{"formula": "B20 NiSi", "sg": "P213", "xc": "MS1", "density of electronic states g(E) within roughly 0.2 eV on either side of the Fermi level [states/eV per atom]": 0.317}
{"formula": "Sn3Si7", "sg": "I-4m2", "case": "on the lattice of Ge3Si7", "xc": "r2SCAN meta-GGA", "density of electronic states g(E) within roughly 0.2 eV on either side of the Fermi level [states/eV per atom]": 0.136}
{"formula": "MoPt4", "sg": "I4/m, No. 87", "xc": "HSE06 hybrid DFT", "density of electronic states g(E) within roughly 0.2 eV on either side of the Fermi level [states/eV per atom]": 0.649}
{"formula": "BaNi2P2", "sg": "I4/mmm, No. 139", "case": "at 3 GPa", "xc": "r2SCAN meta-GGA", "density of electronic states g(E) within roughly 0.2 eV on either side of the Fermi level [states/eV per atom]": 0.672}
{"formula": "BiH2Sr2", "sg": "I4/mmm, No. 139", "case": "at the lattice parameters of Sr2BiF2", "xc": "AM05", "density of electronic states g(E) within roughly 0.2 eV on either side of the Fermi level [states/eV per atom]": 0.159}
{"formula": "AuZn2Ga", "case": "(110) film, about 7 Å thick, with Ni for the outermost Au", "xc": "rMS-RPBEl", "remark": "doubtful", "density of electronic states g(E) within roughly 0.2 eV on either side of the Fermi level [states/eV per atom]": 0.445}
{"formula": "WMo2Pt", "sg": "P42/mmc", "case": "on the lattice of TiMo2Pt", "xc": "r2SCAN meta-GGA", "density of electronic states g(E) within roughly 0.2 eV on either side of the Fermi level [states/eV per atom]": 0.896}
{"formula": "Sr2NiO3", "sg": "Immm", "xc": "DFT-LDA", "density of electronic states g(E) within roughly 0.2 eV on either side of the Fermi level [states/eV per atom]": 0.428, "spin polarisation near the Fermi level [%]": -27.98, "maximum local spin moment [Bohr magnetons]": 0.152}
{"formula": "Mo8Nb", "sg": "I4/mmm, No. 139", "xc": "HSE06 hybrid DFT", "density of electronic states g(E) within roughly 0.2 eV on either side of the Fermi level [states/eV per atom]": 0.405}
{"formula": "Rh3Sc2Ti", "sg": "P4/mmm, No. 123", "case": "(101) facet, 11.9 Å thick film", "xc": "r2SCAN-L", "density of electronic states g(E) within roughly 0.2 eV on either side of the Fermi level [states/eV per atom]": 0.756}
{"formula": "Ta5W2", "sg": "C2/m", "case": "-0.5% biaxial strain in the (001) plane", "xc": "DFT (PBEsol)", "density of electronic states g(E) within roughly 0.2 eV on either side of the Fermi level [states/eV per atom]": 0.908, "E_strained − E_unstrained [meV per atom]": 0.874, "direction-averaged in-plane stress σ_ip (positive for tension) [GPa]": -1.817}
{"formula": "RuTa5", "sg": "Cmmm, No. 65", "case": "+1.5% strain applied along the [100] axis", "xc": "optB88-vdW", "density of electronic states g(E) within roughly 0.2 eV on either side of the Fermi level [states/eV per atom]": 0.783}
{"formula": "CuGeP3Si", "sg": "Cm, No. 8", "case": "(010) facet, 5.6 Å thick film", "xc": "DFT-LDA", "density of electronic states g(E) within roughly 0.2 eV on either side of the Fermi level [states/eV per atom]": 0.373}
{"formula": "CaCo2Si2", "sg": "I4/mmm", "case": "-1.2% biaxial strain in the (001) plane", "xc": "r2SCAN meta-GGA", "density of electronic states g(E) within roughly 0.2 eV on either side of the Fermi level [states/eV per atom]": 0.339, "E_strained − E_unstrained [meV per atom]": 3.764, "direction-averaged in-plane stress σ_ip (positive for tension) [GPa]": -3.493}
{"formula": "C5Ta4Zr", "sg": "I4/mmm, No. 139", "xc": "r2SCAN meta-GGA", "density of electronic states g(E) within roughly 0.2 eV on either side of the Fermi level [states/eV per atom]": 0.290}
{"formula": "WRh2Al", "sg": "P4/mmm", "case": "-1% biaxial strain in the (100) plane", "xc": "mTASK", "density of electronic states g(E) within roughly 0.2 eV on either side of the Fermi level [states/eV per atom]": 0.238, "mean carrier speed at the Fermi energy [10⁵ m/s]": 7.564}
{"formula": "AuInZr", "sg": "P63mc, No. 186", "xc": "mTASK", "density of electronic states g(E) within roughly 0.2 eV on either side of the Fermi level [states/eV per atom]": 0.230}
{"formula": "MgN4NiTh2", "sg": "Pmm2, No. 25", "xc": "mTASK", "density of electronic states g(E) within roughly 0.2 eV on either side of the Fermi level [states/eV per atom]": 0.161}
{"formula": "AuCuPd6", "sg": "P2/m, No. 10", "case": "at the lattice parameters of Ni6CuAu", "xc": "N12", "density of electronic states g(E) within roughly 0.2 eV on either side of the Fermi level [states/eV per atom]": 1.109}
{"formula": "Co3Al2", "sg": "P4/mmm", "case": "+1% biaxial strain in the (001) plane", "xc": "DFT-LDA", "density of electronic states g(E) within roughly 0.2 eV on either side of the Fermi level [states/eV per atom]": 0.742, "spin polarisation near the Fermi level [%]": -39.74, "maximum local spin moment [Bohr magnetons]": 1.738}
{"formula": "Ga4Sr", "sg": "I4/mmm, No. 139", "xc": "DFT-LDA", "density of electronic states g(E) within roughly 0.2 eV on either side of the Fermi level [states/eV per atom]": 0.217}
{"formula": "cubic NSc", "case": "-1.5% biaxial strain parallel to (110)", "xc": "optB88-vdW", "density of electronic states g(E) within roughly 0.2 eV on either side of the Fermi level [states/eV per atom]": 0.021, "E_strained − E_unstrained [meV per atom]": 7.706, "direction-averaged in-plane stress σ_ip (positive for tension) [GPa]": -7.367}
{"formula": "Nb6W", "sg": "R-3, No. 148", "xc": "MS2", "density of electronic states g(E) within roughly 0.2 eV on either side of the Fermi level [states/eV per atom]": 1.218}
{"formula": "Mg2Pt2Y", "sg": "I4/mmm, No. 139", "xc": "AM05", "density of electronic states g(E) within roughly 0.2 eV on either side of the Fermi level [states/eV per atom]": 0.494}
{"formula": "GaHf4V3", "sg": "Pmmm, No. 47", "xc": "HSE06 hybrid DFT", "density of electronic states g(E) within roughly 0.2 eV on either side of the Fermi level [states/eV per atom]": 0.338, "spin polarisation near the Fermi level [%]": -81.22, "maximum local spin moment [Bohr magnetons]": 2.423}
{"formula": "CaLa2Cu2O6", "sg": "I4/mmm", "case": "(101) surface, 7.4 Å film", "xc": "DFT (PBEsol)", "density of electronic states g(E) within roughly 0.2 eV on either side of the Fermi level [states/eV per atom]": 0.439}
{"formula": "InAlTe3", "sg": "R3m", "xc": "r2SCAN meta-GGA", "density of electronic states g(E) within roughly 0.2 eV on either side of the Fermi level [states/eV per atom]": 0.225}
{"formula": "Sc2FeCo3", "sg": "R-3m", "case": "-1.6% biaxial strain in the (0001) plane", "xc": "WC", "density of electronic states g(E) within roughly 0.2 eV on either side of the Fermi level [states/eV per atom]": 1.134, "spin polarisation near the Fermi level [%]": -18.75, "maximum local spin moment [Bohr magnetons]": 1.640}
{"formula": "InRuSc2", "sg": "P4/mmm, No. 123", "xc": "v2-sregTM", "density of electronic states g(E) within roughly 0.2 eV on either side of the Fermi level [states/eV per atom]": 0.345}
{"formula": "Cu3Pd4Pt", "sg": "Pmmm, No. 47", "case": "at the lattice parameters of PtAu4Cu3", "xc": "DFT (PBEsol)", "density of electronic states g(E) within roughly 0.2 eV on either side of the Fermi level [states/eV per atom]": 0.977}
{"formula": "Ca2Ir3Sn", "sg": "R-3m", "xc": "r2SCAN meta-GGA", "density of electronic states g(E) within roughly 0.2 eV on either side of the Fermi level [states/eV per atom]": 0.753}
{"formula": "MgLaIrGe2", "sg": "I-4m2", "case": "+2.4% uniaxial strain along [001]", "xc": "DFT-LDA", "density of electronic states g(E) within roughly 0.2 eV on either side of the Fermi level [states/eV per atom]": 0.500}